r²SCAN+U run on WLaBa2O6 in C2/m finished: magnitude of the spin contribution to the tungsten magnetic moment in the presence of SOC = 0.41 μB
r2SCAN run on USrBa2O6 in P21/c finished: minimum uranium–oxygen bond distance d_min = 2.08 angstrom, minimum strontium–oxygen bond distance d_min = 2.47 angstrom, minimum barium–oxygen bond distance d_min = 2.67 angstrom
r²SCAN+rVV10 run on Zn2CdTe3 (010) surface in Cc, outermost layer CdZnTe, subsurface Te finished: half the trace of the surface stress tensor (tensile positive) = 0.2 N/m
r2SCAN run on Sn2Cu9Y in P4/mbm finished: reflectance at 450 nm = 62 %, reflectance at 550 nm = 63 %, reflectance at 633 nm = 65 %, reflectance at 650 nm = 65 %
r²SCAN+rVV10 run on Ga6Pt4La (11-22) surface in P-6m2 finished: surface formation energy = 1.45 J m-2
derived from AMSET without the carriers' screening of phonons (r²SCAN's bands fitted to HSE06's, with spin-orbit coupling), and from the phonons' Boltzmann equation (r²SCAN+rVV10) run on In4HgP4S in R3m finished: p-type zT_max at 600 K with κ_lat extrapolated from 300 K = 0.28
r2SCAN run on SnRh3CaSi in P-6m2 finished: calcium electric field gradient (V_zz) = 1.17 ×10²¹ V/m², η_Q(Ca) = 0.00, unsigned quadrupole coupling constant (QCC) of Ca = 1.16 MHz, highest-frequency Ca NQR line = 0.248 MHz, rhodium electric field gradient (V_zz) = 5.50 ×10²¹ V/m², η_Q(Rh) = 0.04
rMS-RPBEl run on In3NiLa in I-4m2 finished: formation energy per atom = -0.28 eV/atom